Calculations on Ac$_{2}$BiH$_{3}$ (C2/m) with r²SCAN shifted to the HSE06 gap with spin–orbit coupling yield a refractive index at long wavelengths of 3.34, an electronic permittivity of 11.2, a refractive index at 589 nm of 3.54, a birefringence at long wavelengths of 0.145, a birefringence at 589 nm of 1.043 and an onset of direct absorption at 1 per μm of 1.12 eV. Calculations on FrNaAg$_{2}$Po$_{2}$ (P$\bar{3}$m1) with r²SCAN+rVV10 shifted to the HSE06 gap yield a refractive index at long wavelengths of 3.11, an electronic permittivity of 9.64, a refractive index at 589 nm of 2.92, a birefringence at long wavelengths of 0.496, a birefringence at 589 nm of 0.001 and an onset of direct absorption at 1 per μm of 0.50 eV. Calculations on CdC$_{6}$O$_{4}$Cl$_{2}$·3H$_{2}$O (C2/c) with r²SCAN+rVV10 shifted to the HSE06 gap yield a refractive index at long wavelengths of 1.87, an electronic permittivity of 3.51, a refractive index at 589 nm of 2.03, a birefringence at long wavelengths of 0.399, a birefringence at 589 nm of 0.559 and an onset of direct absorption at 1 per μm of 2.27 eV. Calculations on K$_{2}$SrI$_{2}$Cl$_{2}$ (I4/mmm) with r²SCAN shifted to the HSE06 gap with spin–orbit coupling yield a refractive index at long wavelengths of 1.69, an electronic permittivity of 2.87, a refractive index at 589 nm of 1.73, a birefringence at long wavelengths of 0.033, a birefringence at 589 nm of 0.037 and a Abbe number of 28.